{"compound": "V4SiSe4S4", "space_group": "F-43m", "method": "a test of r2SCAN's magnetic order (no splitting calculated)", "remark": "not an altermagnet", "average altermagnetic spin splitting (HSE06) [eV]": 0.000}
{"compound": "Cu2ThO4", "space_group": "P42/nnm", "method": "a test of r2SCAN+U's magnetic order (no splitting calculated)", "remark": "not an altermagnet", "average altermagnetic spin splitting (HSE06) [eV]": 0.000}